Simulation summary

We ran r2SCAN on tetragonal ordered In<sub>0.2</sub>Ga<sub>0.8</sub>Bi (space group I-4m2, no. 119) (at the lattice parameters of InGa<sub>4</sub>Sb<sub>5</sub>) and found that its density of states within about 0.2 eV of the Fermi level is 0.038 states/eV per atom.
We ran r2SCAN on orthorhombic Zr<sub>3</sub>CoB<sub>7</sub> (space group Cmcm, no. 63) and found that its reflectance (450 nm) is 44 %, its reflectance (550 nm) is 48 %, its reflectance (633 nm) is 50 % and its reflectance (650 nm) is 50 %.
When CsNaInI3 (space group P21/m) is calculated with r²SCAN+rVV10, the volume is 43 Å³ per atom.
When orthorhombic SrSn<sub>4</sub> (space group Cmcm, no. 63) is calculated with r2SCAN, the mean Bader charge (Sr) is 1.34 e and the mean Bader charge (Sn) is -0.33 e.
When the (100) beta-BaB<sub>4</sub>O<sub>7</sub> surface (terminated by 2 O, with 2 B beneath, from the bulk band edges) is calculated with r2SCAN, the surface electron affinity is -0.7 eV.
When the (10-10) hexagonal MgLaCu<sub>2</sub> surface (space group P6<sub>3</sub>/mmc, no. 194) (4.0 Å thick layer) is calculated with HSE06 (remark: doubtful: it includes the strain energy of another functional's geometry), the surface energy is 1.2 J/m².
We ran r2SCAN on monoclinic Sc<sub>3</sub>RhC<sub>4</sub> (space group C2/m, no. 12) (remark: metallic, and in good metals electrons carry most of the heat) and found that its bulk over shear modulus is 1.51, its longitudinal sound speed is 8.35 km/s, its transverse sound speed is 4.95 km/s, its mean sound speed is 5.49 km/s, its Debye temperature is 722 K and its minimum lattice thermal conductivity is 2.0 W/(m K).
When tetragonal IrZnIn<sub>4</sub> (space group I4/mcm, no. 140) is calculated with r2SCAN, the colour CIELAB (L*) is 77, the colour CIELAB (a*) is -3, the colour CIELAB (b*) is -5 and the colour CIELAB (C*) is 5.
When tetragonal NbCr<sub>4</sub>Al<sub>7</sub> (space group P4/mmm, no. 123) is calculated with r2SCAN, the shear modulus is 65 GPa and the Young's modulus is 164 GPa.
We ran r²SCAN+rVV10 on PdHg(101)/ZnO(11-20) and found that its shortest distance across is 2.33 Å and its interface dipole is -0.39 eV.
We ran r2SCAN on GdCuAl3 (space group I4mm) and found that its electrons per atom (filled shells, Al 3p) is 2.3 and its band centre from the Fermi level (filled shells, Al 3p) is -3.18 eV.
When orthorhombic Cs<sub>2</sub>SnO<sub>3</sub> (space group Cmcm, no. 63) is calculated with r2SCAN, the bulk modulus is 47 GPa.